First-principles data

compound & symmetry & system & method & 600 K Seebeck coefficient when doped to 1e+18 carriers per cubic centimeter [μV K⁻¹] & 600 K Seebeck coefficient when doped to 1e+19 carriers per cubic centimeter [μV K⁻¹] & 600 K Seebeck coefficient when doped to 1e+20 carriers per cubic centimeter [μV K⁻¹] & 600 K Seebeck coefficient when doped to 1e+21 carriers per cubic centimeter [μV K⁻¹] \\
\hline
Ga$_2$S$_2$Te$_2$Zn & P1 & conduction-band electrons & HSE06 with spin–orbit coupling & -506 & -317 & -168 & -73 \\